Computed values

At the rev-vdW-DF2 level, V₂MoS₄Se₂ in #187 (remark: another spin order may be lower) shows a net magnetic moment per formula unit of 1.43 μB.

At the GGA-PBEsol level, CoCu in #187 shows a net magnetic moment per formula unit of 1.64 μB.

At the r²SCAN+rVV10 level, WOClF in #71 shows a net magnetic moment per formula unit of 0.00 μB.

According to r²SCAN, La₂Co₇ in #166 has a net magnetic moment per formula unit of 9.66 μB.

At the r²SCAN level, FeNi₅ in #187 (remark: another spin order may be lower) shows a net magnetic moment per formula unit of 6.19 μB.

According to r²SCAN, Ba₂Cu₃ZnF₁₄ in #15 has a net magnetic moment per formula unit of 0.00 μB.

At the r²SCAN level, YBO₃ in #167 shows a net magnetic moment per formula unit of 0.00 μB.

At the r²SCAN+U+rVV10 level, WBrCl₂ in #63 shows a net magnetic moment per formula unit of 0.00 μB.

At the r²SCAN level, NaLi₂USe₄ in #139 shows a net magnetic moment per formula unit of 0.00 μB.

According to HSE, CsRbMoO₄ in #62 has a net magnetic moment per formula unit of 0.00 μB.

At the r²SCAN+U level, TlCuO in #15 shows a net magnetic moment per formula unit of 0.00 μB.

At the r²SCAN+rVV10 level, orthorhombic ZnSnN₂ in #33 shows a net magnetic moment per formula unit of 0.00 μB.

According to r²SCAN+U, MgCoP2O7 in P21/c has a net magnetic moment per formula unit of 0.00 μB.

At the r²SCAN level, VW8In in R3m (remark: the magnetic order is undecided) shows a net magnetic moment per formula unit of 0.00 μB.

According to r²SCAN, Co4Al3Ge in Pmmm (remark: other calculations of this phase find no net moment) has a net magnetic moment per formula unit of 1.82 μB.

According to PBEsol+SOC, Y₃TiN in #221 (remark: doubtful: the run may have ended in a false, metastable or unconverged electronic or spin state) has a net magnetic moment per formula unit of 0.00 μB.